Simulation summary

Ca₃Zn₂Si₄ (C2/m) | r²SCAN | real part of the dielectric function at 633 nm 11 | imaginary part of the dielectric function at 633 nm 12